Calculated properties

* monoclinic ordered Cd0.5Hg0.5S0.25Se0.5Te0.25 (space group C2, #5): LAK (remark: doubtful: it includes the strain energy of another functional's geometry) mixing enthalpy with respect to I-42m Cd4SSe2Te and I-42m Hg4SSe2Te 3.128 meV atom⁻¹